DFT results

PBEsol run on tetragonal Sc2YSb3 in No. 139 finished: unit-cell volume = 310.8 Å³, number of formula units Z = 2
r²SCAN run on BeAl10O16 in R3m finished: unit cell volume (hexagonal axes, 81 atoms) = 724.1 Å³
BLYP run on SrScAgSe3 in Cmcm finished: unit cell volume = 619.3 Å³, number of formula units Z = 4, volume per atom = 25.80 Å³
HSE06 run on orthorhombic SnK2As2 in No. 72 finished: unit cell volume (Z = 4) = 684.5 Å³
PET-OMat-S (machine-learned potential) run on monoclinic CoPtGeSi in No. 6 finished: volume of the unit cell = 113.7 Å³, number of formula units Z = 2
r²SCAN run on Ba2InSbO6 in P4/mmm finished: volume of the conventional unit cell (10 atoms) = 144.8 Å³
r²SCAN run on rhombohedral Sc2SbSe in No. 160 finished: cell volume V (hexagonal axes) = 280.1 Å³, number of formula units Z = 3
r²SCAN run on tetragonal Ti5Sr5O13 in No. 83 finished: cell volume V = 297.6 Å³, number of formula units Z = 1, volume per atom = 12.94 Å³
r2SCAN+rVV10 run on EuICl in P4/nmm finished: volume of the unit cell (Z = 2) = 180.9 Å³
r²SCAN run on La6Co2Pd in P-31m finished: unit cell volume = 297.7 Å³, number of formula units Z = 1
rVV10 run on trigonal Nb3WSe4Te4 in No. 156 finished: volume of the unit cell (Z = 1) = 299.8 Å³
r²SCAN run on tetragonal Cu2As in No. 129 finished: unit cell volume (Z = 2) = 83.94 Å³
r²SCAN run on tetragonal PbHgCuAgSe4 in No. 82 finished: volume of the conventional unit cell (16 atoms) = 434.9 Å³, volume per atom = 27.18 Å³
r²SCAN run on orthorhombic Ga4ZrY in No. 71 finished: conventional cell volume = 229.1 Å³, number of atoms in the cell = 12
PBEsol run on C15 HfW2 in Fd-3m finished: unit-cell volume (Z = 8) = 429.0 Å³
rev-vdW-DF2 run on rhombohedral InCuCs2Cl6 in No. 160 finished: conventional cell volume (hexagonal axes) = 861.0 Å³, number of atoms in the cell = 30
MACE-MPA-0 (machine-learned potential) run on D0c AlPt3 finished: unit-cell volume (16 atoms) = 242.4 Å³
r²SCAN run on trigonal Al7Zn5 in No. 164 finished: conventional cell volume = 183.7 Å³, number of atoms in the cell = 12, volume per atom = 15.31 Å³
PBE0 run on cubic TaLuRa2O6 in No. 225 finished: unit-cell volume (40 atoms) = 606.0 Å³, volume per atom = 15.15 Å³
r²SCAN run on tetragonal ZnLa2Sb4 in No. 115 finished: cell volume V (7 atoms) = 202.4 Å³, volume per atom = 28.91 Å³
OFR2 run on half-Heusler SnPtHf finished: cell volume = 251.4 Å³, number of formula units Z = 4
r2SCAN+rVV10 run on rhombohedral Sn4AsP3 in No. 148 finished: unit-cell volume (hexagonal axes, 48 atoms) = 1341 Å³, volume per atom = 27.94 Å³
PBEsol run on tetragonal MoWO6 in No. 85 finished: unit cell volume = 215.6 Å³, number of formula units Z = 2
HSE06 run on monoclinic CdCu2SiSSe3 in No. 8 finished: conventional cell volume = 349.6 Å³, number of atoms in the cell = 16